First-principles data

Within r²SCAN, DyCuCd (P-62m) is found to have a phonon-limited resistivity at 300 K along the best direction in r2SCAN of 17.17 μΩ cm.
NiP (nickel monophosphide) (Pbca) was studied in r²SCAN, where its phonon-limited resistivity at 300 K along the best direction in r2SCAN equals 36.71 μΩ cm, its ratio of the highest to the lowest resistivity by direction in r2SCAN equals 1.28, its phonon-limited resistivity at 77 K by Ziman's formula in r2SCAN equals 4.85 μΩ cm, its rise of the phonon-limited resistivity with temperature at 300 K equals 0.392 % per K, its Drude lifetime of the electrons at 300 K in r2SCAN equals 18.0 fs and its plasma energy in r2SCAN equals 2.55 eV.